Calculations on V4N (vanadium nitride) (space group Cmmm, No. 65) with DFT (PBEsol) (remark: doubtful: it relaxed to a cell whose proportions differ from the given one's by over 8%) yield a volume of the conventional unit cell of 114.7 Å³ and a number of atoms in the cell of 10. Calculations on Zr2Pt2In intermetallic (space group P42/mnm, No. 136) with r2SCAN meta-GGA yield a volume of the conventional unit cell of 388.4 Å³, a number of formula units Z of 4 and a volume per atom of 19.42 Å³. With rev-vdW-DF2, we obtain for BiSb5Se6Te3 (space group P3m1, No. 156) a volume of the conventional unit cell (Z = 1) of 437.3 Å³. With DFT (PBE), we obtain for RhSb2 (rhodium antimonide) (space group Pnnm, No. 58) a volume of the conventional unit cell (Z = 2) of 135.8 Å³ and a volume per atom of 22.64 Å³.